Calculated properties

Compound & Space group & Method & Interband part of Im ε(ω) at a photon energy of 0.5 eV & Interband part of Im ε(ω) at a photon energy of 0.75 eV & Interband part of Im ε(ω) at a photon energy of 1 eV & Interband part of Im ε(ω) at a photon energy of 1.25 eV & Interband part of Im ε(ω) at a photon energy of 1.5 eV & Interband part of Im ε(ω) at a photon energy of 2 eV \\
\hline
SrNi4Sn2 & I4/mcm, tetragonal & DFT (r2SCAN) & 65 & 41 & 29 & 21 & 16 & 9.2 \\